First-principles data

crystal & space group & case & functional & remark & result \\
\hline
Bi$_{2}$HfS$_{5}$ & Cmcm & - & r2SCAN+rVV10 & - & volume 28.0 Å^3/atom \\
HfZr$_{5}$Co$_{6}$ & Immm & - & r²SCAN & - & total magnetic moment per atom 0.49 μ_B/atom \\
Mg3ZnS4 & P-43m & interstitial Mg & r2SCAN with HSE06 band edges & further charges may be stable & E$_{ZPL}$ (hole capture, initial charge 0) 3.28 eV; structural relaxation energy after a defect of charge 0 captures a hole 1.23 eV; average phonon energy for hole capture in charge state 0 25 meV; lower bound on the electron–phonon coupling strength (Huang–Rhys S) for hole capture at defect charge 0 49.1; classical barrier height E$_{b}$ for nonradiative h⁺ capture at q = 0 0.86 eV; peak emission energy E$_{em}$ for hole capture at charge 0 (if radiative) 2.06 eV \\
NbRuIr$_{2}$ & P4/mmm & - & r²SCAN & - & total DOS at the Fermi energy calculated with SOC 0.66 per eV per atom; SOC-corrected cohesive energy 6.86 eV/atom \\